First-principles data

Compound	Symmetry	Functional	Result	experimental value
RbTl2TcBr8	P2/m	r2SCAN+rVV10	energy above the convex hull 103 meV atom⁻¹; cohesive energy E<sub>c</sub> 2.88 eV atom⁻¹; density 5.18 g cm⁻³; formation energy with SOC -0.849 eV atom⁻¹	-
monoclinic Cu1 F6 Li1 Ru1	Pc	DFT (r2SCAN)	energy above the convex hull 14 meV atom⁻¹; cohesive energy E<sub>c</sub> 4.05 eV atom⁻¹; density 4.69 g cm⁻³	-
RbCrVS3	P21/m	DFT (r2SCAN)	energy above the convex hull 41 meV atom⁻¹; cohesive energy E<sub>c</sub> 4.17 eV atom⁻¹; density 3.62 g cm⁻³	-
trigonal Ba1 Ca1 O8 Tc2	P-3m1	DFT (r2SCAN)	energy above the convex hull 81 meV atom⁻¹; cohesive energy E<sub>c</sub> 5.46 eV atom⁻¹; density 3.71 g cm⁻³	-
tetragonal Ac1 Cl4 Na1	I4<sub>1</sub>/amd	r2SCAN+rVV10	energy above the convex hull 60 meV atom⁻¹; cohesive energy E<sub>c</sub> 4.33 eV atom⁻¹; density 3.92 g cm⁻³; formation energy with SOC -2.626 eV atom⁻¹	-
monoclinic Ir1 S4 U1	P2/m	r2SCAN+rVV10	energy above the convex hull 72 meV atom⁻¹; cohesive energy E<sub>c</sub> 5.41 eV atom⁻¹; density 7.21 g cm⁻³; formation energy with SOC -1.108 eV atom⁻¹	-
monoclinic O6 Pu1 Sr2 Y1	P2<sub>1</sub>/c	DFT (r2SCAN)	energy above the convex hull 0.0 meV atom⁻¹; cohesive energy E<sub>c</sub> 6.17 eV atom⁻¹; density 6.61 g cm⁻³; formation energy with SOC -3.409 eV atom⁻¹	-
monoclinic Ba2 Ce1 S6 U1	P2<sub>1</sub>/c	r2SCAN+rVV10	energy above the convex hull 0.0 meV atom⁻¹; cohesive energy E<sub>c</sub> 5.53 eV atom⁻¹; density 4.95 g cm⁻³; formation energy with SOC -2.213 eV atom⁻¹	-
orthorhombic Ba2 Bi1 K1 O5	Immm	DFT (r2SCAN)	energy above the convex hull 42 meV atom⁻¹; cohesive energy E<sub>c</sub> 4.43 eV atom⁻¹; density 5.91 g cm⁻³; formation energy with SOC -1.997 eV atom⁻¹	-
monoclinic Ba2 Ga1 Ge1 P1	P2<sub>1</sub>/m	r2SCAN+rVV10	energy above the convex hull 49 meV atom⁻¹; cohesive energy E<sub>c</sub> 3.89 eV atom⁻¹; density 4.65 g cm⁻³	-
triclinic Au1 Cl6 Np1	P-1	r2SCAN+rVV10	energy above the convex hull 77 meV atom⁻¹; cohesive energy E<sub>c</sub> 3.52 eV atom⁻¹; density 4.90 g cm⁻³; formation energy with SOC -1.450 eV atom⁻¹	-
monoclinic C<sub>13</sub>H<sub>17</sub>FO<sub>3</sub>S	P2<sub>1</sub>	r2SCAN+rVV10	energy above the convex hull 165 meV atom⁻¹; cohesive energy E<sub>c</sub> 4.66 eV atom⁻¹; density 1.44 g cm⁻³	-
tetragonal Cd1 Cl4 K1 Rb1	I4mm	r2SCAN+rVV10	energy above the convex hull 37 meV atom⁻¹; cohesive energy E<sub>c</sub> 3.12 eV atom⁻¹; density 2.99 g cm⁻³	-
monoclinic Cl6 Mg1 Ti1 Tl1	Cc	r2SCAN+U+rVV10	energy above the convex hull 22 meV atom⁻¹; density 3.30 g cm⁻³; formation energy with SOC -1.794 eV atom⁻¹	-
monoclinic Bi1 Se2	C2/m	r2SCAN+rVV10	energy above the convex hull 40 meV atom⁻¹; cohesive energy E<sub>c</sub> 2.98 eV atom⁻¹; density 7.29 g cm⁻³; formation energy with SOC -0.241 eV atom⁻¹	-
spinel Mg<sub>2</sub>SiO<sub>4</sub>	-	DFT (r2SCAN)	energy above the convex hull 55 meV atom⁻¹; cohesive energy E<sub>c</sub> 5.80 eV atom⁻¹; density 3.57 g cm⁻³	density 3.559 g/cm³ (ringwoodite (γ), single crystal)